Computed values

r2SCAN run on tetragonal Mn2NiIr (I-4m2, #119) finished: unscreened plasma energy of free electrons = 3.38 eV, lowest plasmon = 22.46 eV, plasmonic quality −ε1/ε2 at 633 nm = 0.10, sunlight absorbed by an opaque piece = 37 %, daylight through a 10 nm film = 14 %, mean interband ε2 from 800 to 2500 nm = 50
r2SCAN run on monoclinic Sc8Ag2Zn (C2/m, #12) finished: unscreened plasma energy of free electrons = 0.96 eV, least unscreened plasma energy over polarisations = 0.76 eV, lowest plasmon = 12.54 eV, plasmonic quality −ε1/ε2 at 633 nm = 0.13, sunlight absorbed by an opaque piece = 45 %, daylight through a 10 nm film = 33 %
r2SCAN run on CaLa2CoSn (P4/mmm) finished: unscreened plasma energy of free electrons = 3.22 eV, least unscreened plasma energy over polarisations = 1.98 eV, lowest plasmon = 11.90 eV, plasmonic quality −ε1/ε2 at 633 nm = 0.01, sunlight absorbed by an opaque piece = 46 %, daylight through a 10 nm film = 32 %
r2SCAN run on tetragonal Sr2Pd3AgSb4 (P-4m2, #115) finished: unscreened plasma energy of free electrons = 4.12 eV, least unscreened plasma energy over polarisations = 3.46 eV, lowest plasmon = 12.69 eV, plasmonic quality −ε1/ε2 at 633 nm = 0.81, sunlight absorbed by an opaque piece = 42 %, daylight through a 10 nm film = 60 %